Computed values

| Formula | Space group | System | Method | Remark | Result |
|---|---|---|---|---|---|
| MgZrN2 | No. 166 | self-trapped hole polaron | r2SCAN meta-GGA | no self-trapped carrier was found | E_ST 0.00 eV |
| InAlO3 | P63/mmc | self-trapped electron | r2SCAN meta-GGA | no self-trapped carrier was found | E_ST 0.00 eV |
| Mg5(BO3)3F | No. 62 | self-trapped hole polaron | r2SCAN meta-GGA | - | E_ST 0.96 eV; height of the level above the top of the valence band 2.46 eV; structural distortion energy ΔE_dist 1.50 eV; hopping barrier 0.56 eV |
| Ga5P3Se3 | Pmm2 | self-trapped electron | r2SCAN meta-GGA | no self-trapped carrier was found | E_ST 0.00 eV |
| BeZnSi2As4 | No. 82 | self-trapped hole polaron | r2SCAN meta-GGA | no self-trapped carrier was found | E_ST 0.00 eV |
| Mg6SeS5 | No. 12 | self-trapped hole polaron | r2SCAN meta-GGA | no self-trapped carrier was found | E_ST 0.00 eV |
| AgScSe2 | No. 164 | self-trapped hole polaron | r2SCAN meta-GGA | no self-trapped carrier was found | E_ST 0.00 eV |
| antiferrodistortive SrTiO3 | - | small electron polaron | r2SCAN meta-GGA | By its imaginary polar vibration the perfect crystal would distort at 0 K, and these numbers are for the undistorted form; no self-trapped carrier was found | E_ST 0.00 eV |